DFT results

Dy$_{5}$Ge$_{3}$C (P6$_{3}$/mcm, hexagonal) was studied in r²SCAN (remark: 4f moments left out), where its M$_{tot}$ equals 0.00 μB per formula unit.

Within r²SCAN, Ni6Si2B (P-62m) is found to have a net moment m per formula unit of 0.00 μB.

COS (R3m, rhombohedral) was studied in r²SCAN+D4, where its magnetic moment equals 0.00 μB per formula unit.

sulvanite-type Cu3TaSe4 (P-43m) was studied in r²SCAN, where its magnetic moment equals 0.00 μB/formula unit.